Simulation summary

BaCaLa2O2F6 (Pmma) by r²SCAN, at 300 K with vibrations => mean atomic volume at T = 300 K (r²SCAN, lattice vibrations included) 16.58 A^3/atom